Simulation summary

Ir2ZnB2 [I4/mmm, #139]
functional: r2SCAN
bulk elastic modulus: 247 GPa

Hf3Te [C2/m, #12]
functional: r2SCAN
bulk elastic modulus: 29 GPa

BeCu2Br2Cl2 [Fmm2, #42]
functional: PET-OMat-S+D3(BJ) (machine-learned potential)
bulk elastic modulus: 34 GPa